DFT results

| Crystal | Symmetry | Functional | Result |
|---|---|---|---|
| YZr₂Co₉ | R3̄m | r²SCAN | μ_Y -0.22 μB; μ_Zr -0.44 μB |
| CsRb₂Mo₃F₁₂ | R3̄m | r2SCAN+U | μ_Mo 1.69 μB |